Calculated properties

[r²SCAN+rVV10 with HSE06 band edges] InAs(111)A/rhombohedral Al2O3(0001) junction: band offset VBM(film) − VBM(substrate) = 4.16 eV, band offset CBM(film) − CBM(substrate) = -3.74 eV
[r²SCAN+rVV10] CuGaTe2(110)/CuInTe2(110) junction: band offset VBM(film) − VBM(substrate) = 0.06 eV
[r²SCAN+rVV10 with HSE06 band edges] Cc BiScO3(010) on Pm-3m BaZrO3(110): band offset VBM(film) − VBM(substrate) = 0.541 eV, band offset CBM(film) − CBM(substrate) = -0.553 eV
[r²SCAN+rVV10 with HSE06 band edges] SrMg2As2(0001)/CuGaS2(110) junction: band offset VBM(film) − VBM(substrate) = 0.119 eV, band offset CBM(film) − CBM(substrate) = -0.206 eV
[r²SCAN+rVV10 with HSE06 band edges] Cs2HgO2(101)/SnS(100) junction: band offset VBM(film) − VBM(substrate) = -1.57 eV, band offset CBM(film) − CBM(substrate) = 0.61 eV
[r²SCAN+rVV10 with HSE06 band edges] I41/amd ScPO4(110) on P-1 CaGe2O5(10-1): band offset VBM(film) − VBM(substrate) = -0.13 eV, band offset CBM(film) − CBM(substrate) = 1.91 eV
[r²SCAN+rVV10 with HSE06 band edges] AgInSe2(110)/Cu2O(110) junction: band offset VBM(film) − VBM(substrate) = -0.0915 eV, band offset CBM(film) − CBM(substrate) = -1.16 eV
[DFT-HSE06] AlP(110)/ZnGeP2(110) junction (remark: not checked against measurements): band offset VBM(film) − VBM(substrate) = -0.62 eV, band offset CBM(film) − CBM(substrate) = -0.23 eV
[r²SCAN+rVV10 with HSE06 band edges] I4/mmm SrO2(001) on Fd-3m Lu2Sn2O7(110): band offset VBM(film) − VBM(substrate) = 0.84 eV, band offset CBM(film) − CBM(substrate) = 1.09 eV
[r²SCAN+rVV10 with HSE06 band edges] F-43m GaAs(110) on P63/mmc Al5C3N(0001): band offset VBM(film) − VBM(substrate) = 0.19 eV, band offset CBM(film) − CBM(substrate) = -0.80 eV
[r²SCAN+rVV10 with HSE06 band edges] HfPdSn(110)/NaO(10-10) junction: band offset VBM(film) − VBM(substrate) = 3.20 eV, band offset CBM(film) − CBM(substrate) = -0.193 eV
[r²SCAN+rVV10 with HSE06 band edges] As2S3(010)/NaHF2(01-12) junction: band offset VBM(film) − VBM(substrate) = 3.60 eV, band offset CBM(film) − CBM(substrate) = -3.10 eV
[r²SCAN+rVV10 with HSE06 band edges] Pnma Rb2ZnCl4(010) on Pm-3m Sr3BiN(110): band offset VBM(film) − VBM(substrate) = -5.28 eV, band offset CBM(film) − CBM(substrate) = -0.0463 eV
[r²SCAN+rVV10 with dielectric-dependent hybrid r²SCAN band edges] CdSnP2(110)/InGaP2(112) [zincblende (110)] junction, fit 3 (remark: not checked against measurements): band offset VBM(film) − VBM(substrate) = 0.07 eV, band offset CBM(film) − CBM(substrate) = -0.54 eV
[r²SCAN+rVV10 with HSE06 band edges] tetragonal BaTiO3(110)/Ba3V2O8(01-12) junction: band offset VBM(film) − VBM(substrate) = 0.413 eV, band offset CBM(film) − CBM(substrate) = -1.64 eV
[r²SCAN+rVV10 with HSE06 band edges] CaF2(111)/CaO(100) junction: band offset VBM(film) − VBM(substrate) = -3.83 eV, band offset CBM(film) − CBM(substrate) = 0.35 eV
[r²SCAN+rVV10 with HSE06 band edges] La3TaO7(001)/La2Hf2O7(110) junction: band offset VBM(film) − VBM(substrate) = 0.488 eV, band offset CBM(film) − CBM(substrate) = -0.488 eV
[r²SCAN+rVV10 with HSE06 band edges] P63/mmc WS2(0001) on Fm-3m CeO2(111): band offset VBM(film) − VBM(substrate) = 1.50 eV, band offset CBM(film) − CBM(substrate) = -0.47 eV
[r²SCAN+rVV10 with HSE06 band edges] BiNbO4(010)/AlP(110) junction: band offset VBM(film) − VBM(substrate) = -1.50 eV
[r²SCAN+rVV10 with HSE06 band edges] AlAs(110)/ZnGa2O4(110) junction: band offset VBM(film) − VBM(substrate) = 2.78 eV, band offset CBM(film) − CBM(substrate) = 0.341 eV
[r²SCAN+rVV10 with dielectric-dependent hybrid r²SCAN band edges] CuAlSe2(110)/AlAs(110) junction: band offset VBM(film) − VBM(substrate) = -0.12 eV
[r²SCAN+rVV10 with HSE06 band edges] RuP2(010)/ScAl3N4(010) [wurtzite (11-20)] junction, fit 2: band offset VBM(film) − VBM(substrate) = 1.89 eV, band offset CBM(film) − CBM(substrate) = -2.11 eV
[r²SCAN+rVV10 with HSE06 band edges] I-42d ZnSnP2(101) on I-42d CuGaSe2(101), fit 2 (remark: this method missed its lab check): band offset VBM(film) − VBM(substrate) = 0.27 eV, band offset CBM(film) − CBM(substrate) = 0.62 eV
[r²SCAN+rVV10 with HSE06 band edges] Nd2O2Te(102)/Sm2O2S(01-11) junction (remark: 4f levels left out): band offset VBM(film) − VBM(substrate) = 1.83 eV, band offset CBM(film) − CBM(substrate) = 0.07 eV